compound & symmetry & functional & result \\
\hline
IrLi$_5$O$_4$ & C2/m & r²SCAN & hole eff. mass (20° from bc-plane normal) 3.8 m0; m$_h$* (∥ b) 5.1 m0; hole mass 20° off the c-axis 7.2 m0 \\
Cs$_3$GeSe$_3$ & C2/c & r2SCAN+rVV10 & hole effective mass along a 1.2 m0; m$_h$* (∥ b) 2.2 m0; hole effective mass m$_h$* normal to the (001) plane 3.2 m0 \\
Ga$_2$SbP & P$\bar{4}$m2 & r2SCAN+rVV10 & hole effective mass in the ab plane 0.23 m0; c-axis hole effective mass 0.36 m0 \\
SnInF$_3$ & P2$_1$/m & r2SCAN+rVV10 & m$_h$* (∥ b) 0.26 m0; hole mass 6° off the c-axis 0.71 m0; hole eff. mass (6° from bc-plane normal) 8.8 m0 \\
Tl$_2$KSbBr$_6$ & R3 & r2SCAN+rVV10 & hole effective mass in the ab plane 4.0 m0; c-axis hole effective mass 8.5 m0 \\
B8O & P21/m & r²SCAN & hole mass along an axis tilted 5° from [101] 0.48 m0; m$_h$* (∥ b) 1.3 m0; hole mass along an axis tilted 23° from [10$\bar{1}$] 1.6 m0 \\
Tutton salt Cs$_2$Co(SO$_4$)$_2$·6H$_2$O & - & r2SCAN+U & hole effective mass along a 34 m0 \\
C$_8$H$_6$CdCl$_2$N$_4$ & Cmcm & r2SCAN+rVV10 & hole effective mass along a 2.2 m0; c-axis hole effective mass 6.6 m0; m$_h$* (∥ b) 10 m0 \\
Ba$_3$B$_2$O$_6$ & R$\bar{3}$c & r²SCAN & hole effective mass in the ab plane 15 m0; c-axis hole effective mass 19 m0 \\
Zn$_4$KSbO$_7$ & P6$_3$mc & r²SCAN & hole effective mass in the ab plane 2.5 m0; c-axis hole effective mass 13 m0 \\
C$_6$N$_4$S$_2$Cl$_2$ & P2$_1$/c & r2SCAN+rVV10 & hole mass 14° off the c-axis 5.7 m0; m$_h$* (∥ b) 6.1 m0; hole eff. mass (14° from bc-plane normal) 15 m0 \\
VTiO$_4$ & Cmmm & r2SCAN+U & c-axis hole effective mass 1.3 m0; m$_h$* (∥ b) 3.6 m0 \\
C$_{18}$H$_{14}$N$_2$O$_2$S$_2$ & P2$_1$/c & r2SCAN+rVV10 & hole effective mass at 9 degrees from the crystallographic a direction 3.9 m0; hole effective mass at 9° from the normal to the ab plane 12 m0 \\
C$_{16}$H$_{26}$O$_2$S$_2$ & P$\bar{1}$ & r2SCAN+rVV10 & hole effective mass at 18° from the normal to the ac plane 7.2 m0; hole mass 17° off the c-axis 20 m0; hole eff. mass (3° from bc-plane normal) 36 m0 \\
In$_2$PbBr$_2$Cl$_2$ & C2/m & r2SCAN+rVV10 & hole eff. mass (4° from bc-plane normal) 0.28 m0; hole mass 4° off the c-axis 3.4 m0; m$_h$* (∥ b) 3.8 m0 \\
CeHCl$_2$ & P6$_3$/mmc & r2SCAN+rVV10 & hole effective mass in the ab plane 30 m0 \\
C$_4$H$_2$N$_3$O$_4$Rb & P2$_1$/c & r2SCAN+rVV10 & m$_h$* (∥ b) 4.6 m0 \\
Nb$_4$Ca$_2$NaRbO$_{13}$ & P4/mmm & r²SCAN & hole effective mass in the ab plane 2.4 m0 \\
BaSCl & Immm & r2SCAN+rVV10 & m$_h$* (∥ b) 1.6 m0; hole effective mass along a 1.8 m0 \\
MoWZrO$_8$ & R3 & r²SCAN & hole effective mass in the ab plane 10 m0; c-axis hole effective mass 8.1 m0 \\
RbPtS$_2$O$_8$ & P$\bar{1}$ & r²SCAN & hole effective mass at 9 degrees from the crystallographic a direction 2.1 m0; hole effective mass at 15° from the normal to the ac plane 8.1 m0 \\
KLa(SO$_4$)$_2$·H$_2$O & P3$_2$21 & r²SCAN & hole effective mass in the ab plane 8.0 m0 \\
Fr2RbNbTe4 & I-42m & r2SCAN+rVV10 & hole effective mass in the ab plane 1.1 m0; c-axis hole effective mass 1.5 m0 \\
AuHgK$_2$Cl$_6$ & C2/m & r2SCAN+rVV10 & c-axis hole effective mass 3.3 m0; m$_h$* (∥ b) 14 m0 \\
TlPdS$_2$O$_8$ & P$\bar{1}$ & r²SCAN & hole mass along an axis tilted 3° from [110] 6.9 m0; hole mass along an axis tilted 8° from [1$\bar{1}$0] 7.2 m0; hole effective mass at 7° from the normal to the ab plane 39 m0 \\
C$_{10}$H$_6$O$_4$ & Fdd2 & r2SCAN+rVV10 & c-axis hole effective mass 4.0 m0; m$_h$* (∥ b) 7.7 m0; hole effective mass along a 37 m0 \\
Ag$_4$GeTe$_3$ & Cc & r2SCAN+rVV10 & hole effective mass along [101] 0.39 m0; m$_h$* (∥ b) 0.66 m0; hole mass along an axis tilted 20° from [10$\bar{1}$] 0.78 m0 \\
Ag$_5$AsO$_4$Se & P4/nmm & r²SCAN & hole effective mass in the ab plane 0.61 m0; c-axis hole effective mass 1.4 m0 \\
HgCd2Cl6 & C2/m & r2SCAN+rVV10 & m$_h$* (∥ b) 1.5 m0; hole mass 7° off the c-axis 1.6 m0; hole eff. mass (7° from bc-plane normal) 2.3 m0 \\
SnMnLaBaO$_6$ & Cm & r2SCAN+U & hole eff. mass (7° from bc-plane normal) 0.55 m0; hole mass 7° off the c-axis 1.9 m0; m$_h$* (∥ b) 2.4 m0 \\
Mo$_3$S$_7$Cl$_4$ & P2$_1$/c & r2SCAN+rVV10 & m$_h$* (∥ b) 13 m0; hole effective mass at 14 degrees from the crystallographic a direction 19 m0 \\
YAl6Si18O2N30 & P1 & r²SCAN & hole effective mass at 11 degrees from the crystallographic a direction 2.2 m0; hole effective mass at 11° from the normal to the ac plane 3.6 m0 \\